Crystal; Space group; Case; Functional; Remark; Seebeck coefficient at 900 K (doping 1e+18 per cm³) [μV/K]; Seebeck coefficient at 900 K (doping 1e+19 per cm³) [μV/K]; Seebeck coefficient at 900 K (doping 1e+20 per cm³) [μV/K]; Seebeck coefficient at 900 K (doping 1e+21 per cm³) [μV/K]
rhombohedral Y₂(SO₄)₃; R-3c; mobile holes (h⁺); r2SCAN with spin–orbit coupling; The holes are so heavy that they may hop rather than move in bands, which the calculation assumes; 864; 666; 468; 269